First-principles data

Ag5 Pd1 [Cmmm] / r²SCAN / volume of the unit cell (Z = 2): 201.9 Å³
Fe1 Ni2 Ta1 [P4/mmm] / r2SCAN+rVV10 / volume of the unit cell: 47.96 Å³ / number of formula units Z: 1 / volume per atom: 11.99 Å³
HfTi2Cu4Si4 [Imm2] / PBEsol / volume of the unit cell: 301.3 Å³ / number of formula units Z: 2 / volume per atom: 13.70 Å³
Cd3 Hg1 S1 Se3 [Amm2] / Stillinger-Weber (force field) / volume of the unit cell: 432.5 Å³ / number of atoms in the cell: 16
ScNi2In [Fm-3m] / PET-OMAD-S (machine-learned potential) / volume of the unit cell (Z = 4): 236.5 Å³ / volume per atom: 14.78 Å³
Bi1 Sb2 Y3 [P$\bar{3}$m1] / PET-OMat-S (machine-learned potential) / volume of the unit cell: 366.2 Å³ / number of formula units Z: 2
brucite-type zinc(II) hydroxide / rev-vdW-DF2 / volume of the unit cell (5 atoms): 41.00 Å³
B3 Ga2 N1 Sb4 [R3m] / PBEsol / volume of the unit cell (hexagonal axes, 30 atoms): 562.7 Å³ / volume per atom: 18.76 Å³
aluminium oxyhydroxide [Cm] / r²SCAN / volume of the unit cell (Z = 20): 658.4 Å³
As3 B4 N1 [Amm2] / WC / volume of the unit cell: 189.6 Å³ / number of formula units Z: 2 / volume per atom: 11.85 Å³
1:2 ordered perovskite barium magnesium tantalate / vdW-DF2 / volume of the unit cell (Z = 1): 220.2 Å³ / volume per atom: 14.68 Å³
bismuth oxysulfide [Pnnm] / r²SCAN / volume of the unit cell (10 atoms): 180.6 Å³ / volume per atom: 18.06 Å³
GdY2AuO4 [P4/mmm] / PBE / volume of the unit cell: 140.2 Å³ / number of atoms in the cell: 8
Cd1 Hg2 Te3 [Cc] / r²SCAN / volume of the unit cell (Z = 4): 850.1 Å³ / volume per atom: 35.42 Å³
carbon dioxide [P4$_{2}$/mnm] / r2SCAN+rVV10 / volume of the unit cell (Z = 2): 80.94 Å³
Cd6 Mg1 Se5 Te2 [R3m] / PBEsol / volume of the unit cell (hexagonal axes, 42 atoms): 1246 Å³
Zn11Sn [I41/amd] / r²SCAN / volume of the unit cell: 756.5 Å³ / number of atoms in the cell: 48
Cd1 Mg1 Se2 [Pna2$_{1}$] / HSEsol / volume of the unit cell (16 atoms): 430.2 Å³
In1 Na1 Se1 Te1 [Cc] / r2SCAN+rVV10 / volume of the unit cell: 502.2 Å³ / number of formula units Z: 4 / volume per atom: 31.39 Å³
Hf1 S8 Ta1 Ti1 V1 [P2/m] / r2SCAN+D3(BJ) / volume of the unit cell: 238.5 Å³ / number of atoms in the cell: 12
Bi1 Na1 S1 Te1 [R3m] / PET-OMat-S (machine-learned potential) / volume of the unit cell (hexagonal axes, 12 atoms): 347.8 Å³
In2 Sb1 Te1 [P4/mmm] / PBEsol / volume of the unit cell: 112.9 Å³ / number of atoms in the cell: 4 / volume per atom: 28.24 Å³
K1 O6 Sc1 Ti2 [Amm2] / r²SCAN / volume of the unit cell (20 atoms): 236.9 Å³
Al1 Co6 P4 [P$\bar{6}$m2] / PET-OMat-S (machine-learned potential) / volume of the unit cell: 123.4 Å³ / number of atoms in the cell: 11